At the PBEsol level, In2Al4P5Bi (P3m1) shows a volume of the unit cell (Z = 1) of 284.2 Å³ and a volume per atom of 23.68 Å³. According to PET-MAD-S 1.6 (machine-learned potential), Rb2Cd2PBi (P4mm) has a volume of the unit cell of 190.0 Å³, a number of formula units Z of 1 and a volume per atom of 31.67 Å³. At the WC level, La6Sn2ON (Fm-3m) shows a volume of the unit cell of 1016 Å³ and a number of atoms in the cell of 40. According to r²SCAN, CaAuGaO4 (C2/c) has a volume of the unit cell of 369.3 Å³ and a number of formula units Z of 4. According to r²SCAN+D3(BJ), gallium(III) arsenide (P4_2/mnm) has a volume of the unit cell (Z = 4) of 190.7 Å³. At the SOGGA level, LaCoNiAs2 (P4/nmm) shows a volume of the unit cell of 161.0 Å³, a number of formula units Z of 2 and a volume per atom of 16.10 Å³. According to HSE06, CaZrN2 (Imma) has a volume of the unit cell of 416.1 Å³ and a number of formula units Z of 8. At the r²SCAN+U level, MnCr2O6 (P2_1/c) shows a volume of the unit cell (18 atoms) of 169.4 Å³. At the r²SCAN+rVV10 level, ditellurium chloride (C2/m) shows a volume of the unit cell of 381.2 Å³ and a number of formula units Z of 4. According to r²SCAN, VPd2Cu (I4/mmm) has a volume of the unit cell of 110.2 Å³ and a number of formula units Z of 2. At the r²SCAN level, Sc6IrCu5 (Cmmm) shows a volume of the unit cell (24 atoms) of 405.8 Å³. At the PBEsol level, CuGa2Te4 (P-42m) shows a volume of the unit cell of 198.7 Å³ and a number of atoms in the cell of 7. According to MACE-MPA-0 (machine-learned potential), SnSiGe2 (P3m1) has a volume of the unit cell of 101.6 Å³ and a number of atoms in the cell of 4. According to r²SCAN, Ni6SbTe2 (I4mm) has a volume of the unit cell of 272.5 Å³ and a number of atoms in the cell of 18. At the MACE-MPA-0 (machine-learned potential) level, Al4Zr2C5 (R-3m) shows a volume of the unit cell (hexagonal axes, Z = 3) of 401.9 Å³ and a volume per atom of 12.18 Å³. According to r²SCAN, Mg4N2ClI (R-3m) has a volume of the unit cell (hexagonal axes, 24 atoms) of 376.0 Å³. According to PBEsol, Sr2AuBi (Fm-3m) has a volume of the unit cell (16 atoms) of 484.1 Å³. According to r²SCAN+rVV10, C5H12CuIN2S (P-1) has a volume of the unit cell of 478.3 Å³ and a number of formula units Z of 2. At the r²SCAN+rVV10 level, RbLiSe (P4/nmm) shows a volume of the unit cell of 155.8 Å³ and a number of atoms in the cell of 6. According to LDA, Sr3CdO4 (Pm-3m) has a volume of the unit cell (Z = 1) of 122.0 Å³. According to r²SCAN+rVV10, Ba3Au2P4 (C2/m) has a volume of the unit cell of 443.9 Å³ and a number of atoms in the cell of 18. At the r²SCAN+rVV10 level, Nb9Se (Cmcm) shows a volume of the unit cell of 712.8 Å³ and a number of atoms in the cell of 40. At the TM level, GaAl3AsPSb2 (Cm) shows a volume of the unit cell of 397.8 Å³, a number of formula units Z of 2 and a volume per atom of 24.86 Å³. According to PBE, NbCoPtSi3 (Pmc2_1) has a volume of the unit cell (Z = 2) of 175.3 Å³ and a volume per atom of 14.61 Å³. According to PBE+D3(BJ), ZrTiN2Cl2 (Pmm2) has a volume of the unit cell of 108.3 Å³ and a number of formula units Z of 1. According to PET-OMat-S (machine-learned potential), K2ZnGeCl6 (R3) has a volume of the unit cell (hexagonal axes, Z = 3) of 1034 Å³. At the PBEsol level, Au3Cu2 (R-3m) shows a volume of the unit cell (hexagonal axes) of 225.3 Å³ and a number of formula units Z of 3. According to PET-OMat-S (machine-learned potential), Pb2SSe (R-3m) has a volume of the unit cell (hexagonal axes, 12 atoms) of 342.2 Å³. According to HSE12, Mg2NbO3 (C2/m) has a volume of the unit cell of 114.6 Å³ and a number of formula units Z of 2. At the r²SCAN+rVV10 level, La3Si3Cl2 (C2/m) shows a volume of the unit cell of 807.7 Å³ and a number of atoms in the cell of 32. According to PBEsol, Ru4IrCoSi2 (P-4m2) has a volume of the unit cell of 104.4 Å³ and a number of atoms in the cell of 8. At the r²SCAN level, MgIr2In (Fm-3m) shows a volume of the unit cell (16 atoms) of 251.7 Å³.